DFT results

| Compound | Space group | Method | Plasma frequency ω_p [eV] | RMS Fermi velocity [×10⁵ m/s] | Product of resistivity and mean free path [×10⁻¹⁶ Ω m²] | Smallest principal plasma frequency [eV] | Plasma frequency along the direction where it is highest [eV] | Product of bulk resistivity and mean free path (ρ_0λ) along the optimal axis [×10⁻¹⁶ Ω m²] |
|---|---|---|---|---|---|---|---|---|
| MgZrZn6 | No. 38 | r2SCAN | 4.63 | 6.37 | 15.6 | 4.31 | 5.20 | 12.0 |
| Pt9Cu3B5 | No. 189 | r2SCAN | 3.05 | 4.75 | 26.6 | 1.99 | 4.48 | 12.1 |